DFT results

monoclinic Nb3Te4 in C2/m, #12 by r²SCAN => mean Bader basin volume (Nb) 16.6 Å³, mean Bader basin volume (Te) 31.1 Å³
triclinic C20H30N2O6P2 in P-1, #2 by r²SCAN+rVV10 => volume 9.0 Å³/atom
triclinic TlMnSn2Cl8 in P-1, #2 by r²SCAN+U+rVV10 => formation energy -1.18 eV/atom
monoclinic CaAl2O4 in P21/m, #11, Cl dopant on an O site (Cl_O), 2e position (0.04, 0.25, 0.7), grown under conditions most conducive to this defect by r²SCAN with HSE06 band edges (remark: further charges may be stable) => formation energy with Fermi level at valence band top (charge +1) -0.97 eV
orthorhombic RbTaB2O6 in Pmn21, #31 by r²SCAN => mean electron effective mass 1.00 m_e
tetragonal Nb2PtAu in I4/mmm, #139 by r²SCAN => colour CIELAB (L*) 81, colour CIELAB (a*) 2, colour CIELAB (b*) 9, colour CIELAB (C*) 10
MgHgTe2 in R3m by strained cells' stresses (r²SCAN) => longitudinal modulus, as AMSET was given it 57 GPa
tetragonal Tl2BeSiTe4 in I-42m, #121 by r²SCAN+rVV10 => field gradient Vzz (Tl) 1.24 ×10²¹ V/m², field gradient's asymmetry (Tl) 0.96, field gradient Vzz (Be) -0.006 ×10²¹ V/m², field gradient's asymmetry (Be) 0.00, quadrupole coupling size (Be) 0.0076 MHz, highest NQR line (Be) 0.0038 MHz
monoclinic CaMg2Ga2N4 in Cm, #8 by evGW0@r²SCAN => calculated band gap 3.00 eV
FeCo5Al6 in Cmmm by r²SCAN => hydrostatic bulk modulus 197 GPa
orthorhombic La2Zn5Sn in Cmcm, #63 by r²SCAN => nearest neighbours (Zn–Zn) 2.56 Å, nearest neighbours (Zn–Sn) 2.68 Å, nearest neighbours (La–Zn) 3.16 Å
Si3N4 in P63/m, As migration by the interstitial mechanism, β-phase, charge +1 by HSE => migration barrier (along [0 0 1]) 0.00 eV